Calculated properties

Al2Fe3La5 (I2_13) was studied in r²SCAN, where its distance between the nearest iron and aluminum atoms equals 2.59 Å and its distance between the nearest lanthanum and iron atoms equals 2.78 Å. Within r²SCAN+U, RbPuCl6 (P-31c) is found to have a distance between the nearest plutonium and chlorine atoms of 2.52 Å and a distance between the nearest rubidium and chlorine atoms of 3.37 Å.